First-principles data

Task: estimate the r²SCAN result for TaVNb2W2C6 [Amm2].
Answer: mean distance from V to its 6 nearest neighbours 2.184 Å